compound, symmetry, method, result
Nb₃Ru, P4/mmm, DFT-r2SCAN, shortest Nb–Nb distance 2.79 angstrom; dNN(Nb–Ru) 2.79 angstrom
BaCdGe, P63/mmc, DFT-r2SCAN, dNN(Cd–Ge) 2.71 angstrom; dNN(Ba–Cd) 3.62 angstrom
Nb2VSb, Ama2, DFT-r2SCAN, dNN(Nb–V) 2.57 angstrom; shortest Nb–Nb distance 2.60 angstrom; dNN(V–Sb) 2.84 angstrom
YAs₂O₄Cl, P42₁2, DFT-r2SCAN, dNN(As–O) 1.74 angstrom; dNN(Y–O) 2.25 angstrom; dNN(As–Cl) 2.92 angstrom; dNN(Y–Cl) 3.14 angstrom